| Crystal | Space group | Method | Result |
|---|---|---|---|
| Ba2Ca2Mn3O9 | Imm2 | DFT (r2SCAN) | magnetic moment 0.00 μB/formula unit |
| NaI·2H2O | P-1 | r²SCAN+rVV10 | magnetic moment per formula unit 0.00 μB |